First-principles data

Task: estimate the PET-OMat-S (machine-learned potential) result for NbMnB (No. 189).
Answer: cell volume V (Z = 3) 101.2 Å³